Computed values

Rb$_3$PuO$_4$(OH)$_2$·H$_2$O [P2$_1$/c, monoclinic] by r²SCAN => elastic stiffness C46 -0.3 GPa
perovskite KZnF$_3$, pressure: 20 GPa by AFQMC => bulk modulus K 167 GPa [expt.: KZnF3 (perovskite, Pm-3m) at ambient pressure: bulk modulus = 79.97 GPa (295 K, adiabatic, ultrasonic pulse)]
Sr$_3$CeTh$_2$N$_6$ [C2/m, monoclinic] by r²SCAN => m*$_{DOS}$ (electrons) 5.7 m_e, N$_C$ (300 K) 3.4e+20 per cm³, E$_{CB2}$ − E$_{CB1}$ 0.01 eV, hole mass 1.1 m_e, DOS effective mass m*$_{DOS}$ (holes) 3.1 m_e, effective DOS N$_v$ (T = 300 K) 1.3e+20 per cm³
amorphous Si–Al–Sr–O (24.3 at.% Si, 6.2 at.% Al, 5.8 at.% Sr and 63.7 at.% O) by r2SCAN with HSE06's shift (remark: a learned potential made the glass) => computed Tauc gap 6.599 eV, index of refraction at 633 nm 1.542
Al2SbAs [I-42d], Ni on Al's site by r2SCAN+rVV10 with HSE06 band edges => spectral width of the emission at T = 300 K (e⁻ capture, initial q = 0) 0.21 eV
Ag$_3$BiTe$_3$ [R$\bar{3}$, rhombohedral] by r2SCAN+rVV10 => m*$_{DOS}$ (electrons) 1.2 m_e, N$_C$ (300 K) 3.1e+19 per cm³, E$_{CB2}$ − E$_{CB1}$ 0.19 eV, hole mass 0.52 m_e, DOS effective mass m*$_{DOS}$ (holes) 2.1 m_e, effective DOS N$_v$ (T = 300 K) 7.5e+19 per cm³
Li$_2$NpMo$_2$O$_{10}$ [P$\bar{1}$, triclinic] by r²SCAN => spacing between the uppermost valence band and the next one of like spin 1.18 eV, depth of the opposite-spin valence-band top below the VBM 0.92 eV
La$_2$ScMg$_6$ [P6/mmm, hexagonal] by r²SCAN => bulk modulus K 38 GPa